DFT results

With strained cells' levels (r2SCAN, without spin-orbit coupling), we obtain for LiHgI3 [Cmc21] an electrons' deformation potential of 1.5 eV.
Calculations on NaSiB3 [Pnma] (temperature: 300, bands: hse06, carriers: electrons, doping: 19) with strained cells' levels (r2SCAN, without spin-orbit coupling) yield an electrons' deformation potential of 2.1 eV.
Calculations on Y2Mo4O15 [P21/c] with strained cells' levels (r2SCAN, without spin-orbit coupling) yield an electrons' deformation potential of 0.8 eV.
With strained cells' levels (r2SCAN, without spin-orbit coupling), we obtain for AgCu2TaTe4 [P-42m] (temperature: 600, bands: hse06, carriers: electrons, doping: 19) an electrons' deformation potential of 1.8 eV.
Calculations on antimony monophosphide [Pnma] (temperature: 600, bands: hse06, carriers: electrons, doping: 19) with strained cells' levels (r2SCAN, without spin-orbit coupling) yield an electrons' deformation potential of 6.6 eV.
With strained cells' levels (r2SCAN, without spin-orbit coupling), we obtain for In2TeSe4 [C2/m] (temperature: 300, bands: hse06, carriers: electrons, doping: 19) an electrons' deformation potential of 2.4 eV.
Calculations on scheelite lutetium vanadate with strained cells' levels (r2SCAN, without spin-orbit coupling) yield an electrons' deformation potential of 1.1 eV.
Calculations on SnGe4Te4Se [R3m] with strained cells' levels (r2SCAN, without spin-orbit coupling) yield an electrons' deformation potential of 3.1 eV.
With strained cells' levels (r2SCAN, without spin-orbit coupling), we obtain for BeCdGe2P4 [I-4] an electrons' deformation potential of 2.5 eV.
Calculations on Cs2GeSe3 [C2/m] with strained cells' levels (r2SCAN, without spin-orbit coupling) yield an electrons' deformation potential of 0.6 eV.
With strained cells' levels (r2SCAN, without spin-orbit coupling), we obtain for GaAsSe [R-3m] (temperature: 600, bands: hse06, carriers: electrons, doping: 19) an electrons' deformation potential of 3.3 eV.